Calculated properties

Task: estimate the r2SCAN meta-GGA result for hole self-trapping in half-Heusler ZrNiSn in F$\bar{4}$3m, no. 216 (remark: no self-trapped carrier was found).
Answer: trapping energy 0.00 eV

Task: estimate the r2SCAN meta-GGA result for hole self-trapping in Na$_{3}$AgO$_{2}$ in Ibam, no. 72 (remark: no self-trapped carrier was found).
Answer: trapping energy 0.00 eV

Q: What does r²SCAN+rVV10 give for a self-trapped electron polaron in InSe$_{3}$ in P1, no. 1 (remark: no self-trapped carrier was found)?
A: The trapping energy is 0.00 eV.

Q: What does r2SCAN meta-GGA give for hole self-trapping in AgHg$_{2}$BS$_{4}$ in Pmn2$_{1}$, no. 31 (remark: no self-trapped carrier was found)?
A: The trapping energy is 0.00 eV.

Task: estimate the r2SCAN meta-GGA result for a self-trapped electron polaron in zircon-type CaCrO$_{4}$.
Answer: trapping energy 0.30 eV, level below conduction band 1.11 eV, distortion energy 0.81 eV and hopping barrier 0.13 eV

Q: What does r2SCAN meta-GGA give for a self-trapped electron polaron in AgMnO$_{4}$ in P2$_{1}$/c, no. 14 (remark: no self-trapped carrier was found)?
A: The trapping energy is 0.00 eV.

Q: What does r2SCAN meta-GGA give for hole self-trapping in MoTeO$_{6}$ in R$\bar{3}$, no. 148?
A: The trapping energy is 0.51 eV, the level above valence band is 1.50 eV, the distortion energy is 0.99 eV and the hopping barrier is 0.14 eV.

Q: What does r2SCAN meta-GGA give for a self-trapped electron polaron in BaNdGaO$_{4}$ in P2$_{1}$2$_{1}$2$_{1}$, no. 19?
A: The trapping energy is 0.83 eV, the level below conduction band is 2.71 eV, the distortion energy is 1.88 eV and the hopping barrier is 0.41 eV.

Task: estimate the r²SCAN+rVV10 result for a self-trapped electron polaron in KNdS$_{2}$ in R$\bar{3}$m, no. 166 (remark: no self-trapped carrier was found).
Answer: trapping energy 0.00 eV

Task: estimate the r²SCAN+rVV10 result for a self-trapped hole in Mg2CdSeS2 in Cmc21.
Answer: trapping energy 0.27 eV, level above valence band 1.32 eV, distortion energy 1.05 eV and hopping barrier 0.10 eV

Q: What does r²SCAN+rVV10 give for a self-trapped electron in HfS2 in P63/mmc (remark: no self-trapped carrier was found)?
A: The trapping energy is 0.00 eV.

Task: estimate the r2SCAN meta-GGA result for a self-trapped electron polaron in BaMg$_{5}$As$_{4}$ in P$\bar{3}$m1, no. 164 (remark: no self-trapped carrier was found).
Answer: trapping energy 0.00 eV

Task: estimate the r2SCAN meta-GGA result for a self-trapped hole in MgAl2S4 in Pnma.
Answer: trapping energy 0.26 eV, level above valence band 1.18 eV and distortion energy 0.92 eV

Task: estimate the r²SCAN+rVV10 result for a self-trapped electron in ScVTe2O8 in P21/c.
Answer: trapping energy 0.67 eV, level below conduction band 1.66 eV, distortion energy 0.99 eV and hopping barrier 0.29 eV

Q: What does r2SCAN meta-GGA give for a self-trapped electron polaron in α-cristobalite GeO$_{2}$ (remark: no self-trapped carrier was found)?
A: The trapping energy is 0.00 eV.

Q: What does r2SCAN meta-GGA give for a self-trapped electron polaron in alpha-Mg$_{2}$V$_{2}$O$_{7}$ in P2$_{1}$/c, no. 14?
A: The trapping energy is 0.86 eV, the level below conduction band is 1.78 eV, the distortion energy is 0.92 eV and the hopping barrier is 0.34 eV.

Q: What does r2SCAN meta-GGA give for a self-trapped hole in Lu2Ti4O11 in C2/c?
A: The trapping energy is 0.67 eV, the level above valence band is 1.79 eV, the distortion energy is 1.12 eV and the hopping barrier is 0.25 eV.

Task: estimate the r²SCAN+rVV10 result for hole self-trapping in Ag$_{2}$CdSiSe$_{3}$S in Cm, no. 8 (remark: no self-trapped carrier was found).
Answer: trapping energy 0.00 eV

Task: estimate the r2SCAN meta-GGA result for a self-trapped electron polaron in PdP$_{2}$ in C2/c, no. 15 (remark: no self-trapped carrier was found).
Answer: trapping energy 0.00 eV

Task: estimate the r2SCAN meta-GGA result for a self-trapped electron polaron in Mg$_{2}$Si$_{2}$AsP$_{3}$ in C2, no. 5 (remark: no self-trapped carrier was found).
Answer: trapping energy 0.00 eV

Q: What does r2SCAN meta-GGA give for a self-trapped electron polaron in Ca$_{2}$NF in Fd$\bar{3}$m, no. 227 (remark: no self-trapped carrier was found)?
A: The trapping energy is 0.00 eV.

Q: What does r2SCAN meta-GGA give for hole self-trapping in BaCuSi$_{2}$P$_{3}$ in P2$_{1}$/m, no. 11 (remark: no self-trapped carrier was found)?
A: The trapping energy is 0.00 eV.

Task: estimate the r2SCAN meta-GGA result for a self-trapped electron in Ag10Si3S11 in P-1 (remark: no self-trapped carrier was found).
Answer: trapping energy 0.00 eV

Task: estimate the r²SCAN+rVV10 result for hole self-trapping in C$_{4}$H$_{7}$ClN$_{2}$Na$_{2}$O$_{4}$S in Imma, no. 74 (remark: no self-trapped carrier was found).
Answer: trapping energy 0.00 eV